{"compound": "4H-SiC with an a-Si0.8Be0.2O1.8 overlayer", "method": "DFT (r2SCAN)", "remark": "a learned potential made the glass", "ρ (insulator) [g cm⁻³]": 2.295, "ε_inf (insulator)": 2.217}
{"compound": "Hf2CrPd", "space_group": "P4/mmm", "method": "DFT (r2SCAN)", "width of the energy range where the principal components of Re ε differ in sign [eV]": 0.00, "average interband ε₂ between 800 and 2500 nm": 32}
{"compound": "C2H9N4O4PS", "space_group": "P-1", "method": "r2SCAN with spin–orbit coupling", "r²SCAN bandgap including SOC [eV]": 3.69}
{"compound": "SnSiO4", "space_group": "P63", "method": "rigid-ion Morse (force field)", "remark": "doubtful", "mean atomic volume [Å³ per atom]": 22.5}